## AgInS2 in Pna21, temperature: 600, bands: hse06, carriers: electrons, doping: 19
AMSET without the carriers' screening of phonons (r²SCAN's bands fitted to HSE06's, with spin-orbit coupling) results
electron mobility at 600 K (AMSET): 107 cm²/Vs
AMSET electron mobility along the second-best axis at 600 K: 103 cm²/Vs
Fröhlich scattering fraction for electrons in the impurity-free crystal at 600 K: 93 %
polar optical phonon scattering rate of electrons in the pure crystal at 600 K: 80.6 per ps
μn from AMSET at 600 K and 10¹⁹ electrons/cm³: 80 cm²/Vs
n-type electrical conductivity from AMSET at a carrier density of 10¹⁹ cm⁻³ and T = 600 K: 128 S/cm